Calculations on Cs2HKO8Se2 (space group C2/m, no. 12) with GGA-PBEsol yield a cell volume of 509.0 Å³, a number of atoms in the cell of 28 and a volume per atom of 18.18 Å³.

Calculations on AlBP2 (space group P3m1, no. 156) with LDA yield a unit cell volume of 62.18 Å³, a number of formula units Z of 1 and a volume per atom of 15.55 Å³.

Calculations on Li2CuGe (space group F-43m) with MACE-MPA-0 (machine-learned potential) yield a cell volume V (Z = 4) of 214.3 Å³ and a volume per atom of 13.39 Å³.

Calculations on cubic antiperovskite OPbSr3 with LDA yield a unit cell volume (Z = 1) of 128.9 Å³ and a volume per atom of 25.79 Å³.

Calculations on CoPTi (space group Pnma, no. 62) with GGA-PBEsol yield a unit cell volume of 141.8 Å³, a number of formula units Z of 4 and a volume per atom of 11.82 Å³.

Calculations on CdHgMgS4Zn (space group Pm, no. 6) with HSE06 yield a unit-cell volume of 374.8 Å³ and a number of formula units Z of 2.

With r²SCAN, we obtain for NiAs-type vanadium monosulfide a unit cell volume (Z = 2) of 52.94 Å³.

Calculations on silicon (space group I41/a, no. 88) with r²SCAN yield a cell volume V (16 atoms) of 290.6 Å³.

With SCAN, we obtain for CdNPb2Sb (space group P4/mmm, no. 123) a cell volume (Z = 1) of 119.1 Å³ and a volume per atom of 23.81 Å³.

Calculations on magnesium chromate (space group Cmcm, no. 63) with r2SCAN+rVV10 yield a unit cell volume of 284.4 Å³, a number of formula units Z of 4 and a volume per atom of 11.85 Å³.

With MACE-MPA-0 (machine-learned potential), we obtain for In3P2Sb (space group Cm, no. 8) a unit cell volume of 706.3 Å³ and a number of formula units Z of 4.

With r2SCAN+rVV10, we obtain for Ta6FeIr (space group Pm-3) a cell volume V (Z = 1) of 131.3 Å³.